Computed values

Formula, Space group, Method, Remark, Result
CuAl2-type diiron boride, -, rVV10, -, net moment 3.50 μB/formula unit
orthorhombic HfLu2CaSe6, "Cmcm, orthorhombic", DFT-r2SCAN, -, magnetic moment per formula unit 0.00 μB
trigonal ZrScBS2, "P3m1, trigonal", DFT-r2SCAN, -, magnetic moment 0.00 μB/formula unit
hexagonal ThCdF6, "P-6m2, hexagonal", DFT-r2SCAN, -, total magnetic moment per formula unit 0.00 μB
TiNbCu, P4/nmm, DFT-r2SCAN, -, magnetic moment 0.00 μB/formula unit
RbGd2CuSe4, Cmcm, DFT-r2SCAN, -, net magnetic moment 0.00 μB/formula unit
KB2PO6, Pna21, r2SCAN+rVV10, -, magnetic moment 0.00 μB/formula unit
Nb2VS2Se4, P3m1, r2SCAN+D3(BJ), another spin order may be lower, magnetic moment per formula unit 1.03 μB
tetragonal Ga4Co3Mn, "P4/mmm, tetragonal", BEEF-vdW, -, net moment per formula unit 2.50 μB
Mg2MnNi3, P63/mmc, DFT-PBEsol, -, net moment 3.69 μB/formula unit
orthorhombic Hg2AgTlS4, "Pmn21, orthorhombic", r2SCAN+rVV10, -, magnetic moment 0.00 μB per formula unit
orthorhombic Pt2CoFe, "Cmmm, orthorhombic", DFT-r2SCAN, -, magnetic moment 6.07 μB/formula unit
tetragonal zinc indium sulfide, "I-4, tetragonal", r2SCAN+rVV10, -, total magnetic moment 0.00 μB per formula unit
Li2CdSnS4, I-4, DFT-r2SCAN, -, M_tot per f.u. 0.00 μB
cubic BeCu, "P213, cubic", DFT-r2SCAN, -, net magnetic moment 0.00 μB per formula unit
triclinic KRuP2O8, "P-1, triclinic", DFT-r2SCAN, -, M_tot per f.u. 0.00 μB